According to r2SCAN meta-GGA, Sr₂MgCdAs₂Se (P6₃mc) has a bulk modulus of 50 GPa.

At the r2SCAN meta-GGA level, BaSrCaPd₃O₆ (Fmmm) (without spin polarization) shows a bulk modulus of 88 GPa.